DFT results

Formula, Space group, Case, expt., Method, Remark, Result
orthorhombic PbCuScS3, Cmcm, -, -, r2SCAN, -, field gradient Vzz (Pb) 7.72 ×10²¹ V/m²; field gradient's asymmetry (Pb) 0.73; field gradient Vzz (Cu) 1.14 ×10²¹ V/m²; field gradient's asymmetry (Cu) 0.88; quadrupole coupling size (Cu) 6.06 MHz; highest NQR line (Cu) 3.40 MHz
rhombohedral Zr2AuAl3, R-3m, -, -, r2SCAN, -, magnetisation 0.083 T; spin polarisation at Fermi level 2 %
Bi3SbO7, P-1, (110) surface, -, r2SCAN, -, surface energy 0.40 J/m²
monoclinic SiS2, P21/c, -, -, HSE06, -, calculated least direct gap 4.12 eV; calculated band gap with spin-orbit coupling 4.12 eV
tetragonal YCu2Ge2, I4/mmm, -, -, r2SCAN, -, elastic constant (C11) 193 GPa; elastic constant (C12) 57.1 GPa; elastic constant (C13) 77.5 GPa; elastic constant (C33) 188 GPa; elastic constant (C44) 69.4 GPa; elastic constant (C66) 51.0 GPa
monoclinic Sr3AsN, P21/m, -, -, r2SCAN+rVV10, -, nearest neighbours (Sr–N) 2.39 Å; nearest neighbours (Sr–As) 3.16 Å
(010) monoclinic AgZnPO4 surface, P21/c, "ZnO2-terminated, with O beneath", -, r2SCAN, -, outer atoms move out from slab middle (Zn) -0.43 Å
alpha-Fe6Ga5, -, -, -, r2SCAN, -, width of the hyperbolic range of photon energy 0.00 eV; chroma C* 3; lightness L* 80; redness a* 0.00; yellowness b* 3; least plasma energy over polarisations 3.74 eV
monoclinic CaFeF5, P21/c, -, -, r2SCAN+U, -, distance to the next valence band of its spin 0.00 eV
monoclinic Ca2Ag3USe6, C2/m, -, -, r2SCAN+rVV10, -, mean electron mass 2.80 electron masses
scheelite SrWO4, -, +1.6% uniaxial strain parallel to [110], "unstrained SrWO4 (I41/a): refractive index 1.8719 (at 589 nm, along c)", r2SCAN+D3(BJ), -, lowest optical phonon at the zone centre (negative if imaginary) 76.16 cm⁻¹; mean electronic relative permittivity 3.364; long-wavelength refractive index (mean over directions) 1.834
orthorhombic In4AlP4Sb, Imm2, -, -, r2SCAN, -, lowest optical phonon at the zone centre (negative if imaginary) 39.21 cm⁻¹
Bi6FeNb3O18, P1, -, -, r2SCAN+U, -, "electrons per atom (filled shells, Nb 4d) 2.5; band centre from the valence band top (filled shells, Nb 4d) -3.90 eV; electrons per atom (filled shells, O 2p) 4.9; band centre from the valence band top (filled shells, O 2p) -2.53 eV"
Ba3GaPu2O9, P-3m1, -, -, r2SCAN, -, energy of formation -3.03 eV per atom
triclinic Cu4In3AlSe8, P1, holes in the valence band, -, r2SCAN + SOC, "The undoped crystal's own electrons and holes change the coefficient by 10 μV/K or more up to 10¹⁹ per cm³ at 600 K and up to 10²⁰ at 900 K, and the second set's often at heavier doping and lower temperature too. Those values, of which some even have their sign reversed, hang on the gap, and on giving electrons and holes the same relaxation time. r2SCAN usually makes a gap too narrow. HSE06 gives these bands a gap of 1.01 eV", highest power factor over relaxation time (300 K) 12 ×10¹⁰ W/(m K² s); highest power factor over relaxation time (600 K) 30 ×10¹⁰ W/(m K² s); highest power factor over relaxation time (900 K) 41 ×10¹⁰ W/(m K² s)
orthorhombic Ba8InSn2, Immm, -, -, r2SCAN, -, field gradient Vzz (In) -7.54 ×10²¹ V/m²; field gradient's asymmetry (In) 0.71; quadrupole coupling size (In) 141 MHz; highest NQR line (In) 22.5 MHz; field gradient Vzz (Sn) 7.95 ×10²¹ V/m²; field gradient's asymmetry (Sn) 0.51
ZnInGaTe2Se2, P1, -, -, r2SCAN+rVV10, -, elastic constant (C24) -7.5 GPa; elastic constant (C25) -0.2 GPa; elastic constant (C26) -0.3 GPa; elastic constant (C34) -6.1 GPa; elastic constant (C35) -0.2 GPa; elastic constant (C36) 0.0 GPa
tetragonal LaRuIrAsSi, P4mm, "superlattice, 1/1 stacking", -, optB88-vdW, doubtful: it includes the strain energy of another functional's geometry, energy of formation -0.75 eV per atom
monoclinic Cu2HgSiTeS3, Cm, "chromium incorporated on the copper sublattice, at the defect's most favorable μ limit", -, r2SCAN with HSE06 band edges, -, formation energy with Fermi level in mid gap 0.98 eV
orthorhombic SrBC2, Pnma, -, -, diffusion Monte Carlo on cohesion (with LDA's fixed nodes), -, cohesive energy by diffusion Monte Carlo 5.98 eV per atom
Ba4B2ON4, Cmce, -, -, GW (G0W0@r2SCAN), -, calculated band gap 4.47 eV
(10-10) hexagonal V2CAs surface, P63/mmc, "terminated by As (out of V2As), with 2 V (out of V2As) and 2 C beneath", -, r2SCAN, -, tensile surface stress averaged over directions 2.3 N/m
orthorhombic LaNi2In, Pmma, -, -, r2SCAN, -, bulk modulus 82 GPa
tetragonal MoZn5Al8, I-4m2, -, -, r2SCAN, -, nearest neighbours (Mo–Al) 2.59 Å; nearest neighbours (Zn–Al) 2.64 Å